double perovskite Ba2LuBiO6
functional: MACE-MPA-0 (machine-learned potential)
unit cell volume: 638.3 Å³
number of atoms in the cell: 40
volume per atom: 15.96 Å³

V3W (Fm-3m)
functional: DFT (r2SCAN)
unit cell volume (16 atoms): 224.2 Å³

WP (P63/mmc)
functional: DFT (r2SCAN)
unit cell volume (4 atoms): 57.81 Å³

rhombohedral K4Pu3ZrSe8 (R-3m)
functional: r2SCAN+rVV10
unit cell volume (hexagonal axes, Z = 3): 1390 Å³

rhombohedral Pd3Tl2SeS (R3m)
functional: hybrid DFT (HSE06)
unit cell volume (hexagonal axes): 433.5 Å³
number of formula units Z: 3

SrPdBi (Pnma)
functional: DFT-PBE
unit cell volume (12 atoms): 325.1 Å³

rhombohedral ordered Ga0.6Al0.4As (R3m)
functional: PET-OMat-S (machine-learned potential)
unit cell volume (hexagonal axes): 711.2 Å³
number of atoms in the cell: 30

orthorhombic Ru2As (Pnma)
functional: DFT (r2SCAN)
unit cell volume (Z = 4): 166.9 Å³